Computed values

r²SCAN+rVV10 predicts that monoclinic K5SnBi3 (P21/c, #14) has an energy above the convex hull of 7 meV/atom, an atomisation energy per atom of 2.23 eV per atom, a calculated density of 4.37 g/cm³ and a formation enthalpy with spin-orbit coupling of -0.488 eV per atom.

r2SCAN meta-GGA predicts that tetragonal LaAu2Al2 (I4/mmm, #139) has a single-crystal elastic constant C11 of 159 GPa, a single-crystal elastic constant C12 of 62.5 GPa, a single-crystal elastic constant C13 of 86.4 GPa, a single-crystal elastic constant C33 of 127 GPa, a single-crystal elastic constant C44 of 50.6 GPa and a single-crystal elastic constant C66 of 25.8 GPa.

r2SCAN meta-GGA predicts that monoclinic Sr3Pt2Si4 (C2/m, #12) has a real dielectric function ε_1(633 nm) of 1.4 and an absorptive part ε_2 of the complex permittivity for 633 nm light of 13.

r2SCAN meta-GGA gives orthorhombic ScZrGa2 (Amm2, #38) an average Bader volume of Sc of 12.2 Å3, an average Bader volume of Zr of 17.2 Å3 and an average Bader volume of Ga of 24.3 Å3.

r²SCAN+rVV10 predicts that C13H13N3OS (P21) has a mean Bader charge on carbon atoms of 0.15 e, a mean Bader charge on hydrogen atoms of 0.17 e, a mean Bader charge on oxygen atoms of -1.22 e, a mean Bader charge on nitrogen atoms of -0.99 e and a mean Bader charge on sulfur atoms of -0.05 e.

r2SCAN meta-GGA gives cubic SrSnF6 (Fm-3m, #225) a shear modulus of elasticity of 19.2 GPa, an E-modulus of 51.3 GPa, a negative ratio of transverse to axial strain of 0.34, a calculated density of 3.17 g/cm³, a K of 51.9 GPa and a universal anisotropy factor A_U of 11.

r2SCAN meta-GGA predicts that Ti5Pd6Sn (Immm) has a net spin moment with SOC of 4.97 μB per formula unit.

r2SCAN meta-GGA predicts that trigonal PdIr2F9 (P321, #150) (temp. 300 K) has a κ_L along a of 3.1 W/m-K, a κ_L along b of 3.1 W/m-K and a lattice thermal conductivity along the c axis of 5.5 W/m-K.

r²SCAN+rVV10 predicts that Ag2ReBr6 (R-3) has an energy separation to the next valence band of the same spin of 0.04 eV.

r2SCAN meta-GGA predicts that crystalline Ta3Ni on top of a-ZrO2 (remark: a learned potential made the glass; this method failed its lab check) has an effective metal work function of 3.738 eV.

r²SCAN+rVV10 gives triclinic C17H11N5O2 (P-1, #2) a density-of-states mass of conduction electrons of 4.4 m_0, an effective DOS N_c (T = 300 K) of 2.3e+20 cm^-3, an energy of the next conduction band above the lowest one of 0.18 eV, a valence-band hole effective mass of 1.5 m_0, a density of states effective mass of holes of 4.5 m_0 and an effective density of states in the valence band at 300 K of 2.4e+20 cm^-3.

r²SCAN with HSE06 band edges gives interstitial As in α-quartz-type GaAsO4 (P3121) (in the growth that favours it most) (remark: further charges may be stable) a formation energy at the VBM for charge state +3 of -4.83 eV, a formation energy at the VBM for charge state +2 of -2.04 eV, a formation energy at the VBM for charge state +1 of 1.21 eV and a formation energy at the VBM for charge state 0 of 6.46 eV.